Calculated properties

PBE gives GaB2Sb3 [P3m1] a volume of the conventional unit cell of 130.6 Å³ and a number of formula units Z of 1. PBEsol+D3(BJ) predicts that InSbSe3 [R3m] has a volume of the conventional unit cell (hexagonal axes, Z = 3) of 361.1 Å³. r²SCAN gives La2Pt3AlSi4 [P-4m2] a volume of the conventional unit cell of 184.0 Å³ and a number of atoms in the cell of 10. r²SCAN predicts that pyrite lithium superoxide has a volume of the conventional unit cell (12 atoms) of 108.6 Å³.